DFT results

a (001)-oriented Ti2Mo5 surface (C2/m) (t_film = 13.9 Å) was studied in PBEsol, where its average nearest-neighbor distance equals 2.605 Å, its height difference between the highest and lowest nuclei in the film equals 12.59 Å and its separation of the closest pair of atoms equals 2.451 Å.
A (001) film of HfVGe (about 7 Å thick (on the ordered crystal's own axes), with Ga for the outermost Ge) was studied in PBE, where its average nearest-neighbor distance equals 2.658 Å, its separation of the outermost nuclei along the surface normal equals 4.758 Å and its shortest interatomic distance between a substituted site and the remainder of the film equals 2.671 Å.
Within PBE, Mg7CdO8 (P2/m) (on the lattice of Mg7ZnO8) is found to have an average nearest-neighbor distance of 2.096 Å and an average of the 6 shortest interatomic distances from the Cd site of 2.262 Å.
Within PBEsol, Li3Ga (Fm-3m) (remark: doubtful) is found to have an average nearest-neighbor distance of 2.721 Å, a lattice constant a of 6.284 Å and an average of the 12 shortest interatomic distances from the Ga site of 2.862 Å.
Within PBEsol, ScP (Fm-3m) (cell parameters taken from ScAs) is found to have an average nearest-neighbor distance of 2.708 Å and an average of the 6 shortest interatomic distances from the P site of 2.708 Å.
OsS2 (Pnnm) (cell parameters taken from FeS2) was studied in PBEsol, where its average nearest-neighbor distance equals 2.139 Å and its average of the 6 shortest interatomic distances from the Os site equals 2.223 Å.
Within PBEsol, HfMoN2 (P-6m2) (on the lattice of HfNbN2) is found to have an average nearest-neighbor distance of 2.202 Å and an average of the 6 shortest interatomic distances from the Mo site of 2.181 Å.
YC6 (Pm-3m) was studied in r2SCAN, where its average nearest-neighbor distance equals 1.536 Å and its lattice constant a equals 4.058 Å.
Within PBEsol, a (11-20)-oriented CuZnO2 surface (P3m1) (t_film = 8.0 Å) is found to have an average nearest-neighbor distance of 1.892 Å, a height difference between the highest and lowest nuclei in the film of 6.512 Å and a separation of the closest pair of atoms of 1.821 Å.
Within PBE, a (110)-oriented HfTiSi4 surface (F222) (t_film = 8.5 Å) is found to have an average nearest-neighbor distance of 2.539 Å, a height difference between the highest and lowest nuclei in the film of 7.723 Å and a separation of the closest pair of atoms of 2.451 Å.
VB2 (R-3m) (on the lattice of MoB2) was studied in PBEsol, where its average nearest-neighbor distance equals 1.919 Å and its average of the 10 shortest interatomic distances from the V site equals 2.329 Å.
A 2D slab of HfSeTe (P3m1) (3-layer-thick film) was studied in PBE+D3(BJ), where its average nearest-neighbor distance equals 2.737 Å, its separation of the outermost nuclei along the surface normal equals 16.15 Å and its average interlayer distance d equals 6.383 Å.